Computed values

Formula; Space group; Functional; Result
ScCl; R-3m; r2SCAN+rVV10; unit-cell volume (hexagonal axes, Z = 6) 274.6 Å³
Ti2SSeTe2; R3m; LDA; "unit-cell volume (hexagonal axes) 397.3 Å³; number of formula units Z 3"
perovskite CaTcO3; -; PBE; "unit-cell volume 235.4 Å³; number of formula units Z 4; volume per atom 11.77 Å³"
BaAg2SnTe4; I222; r2SCAN+rVV10; "unit-cell volume (Z = 2) 536.0 Å³; volume per atom 33.50 Å³"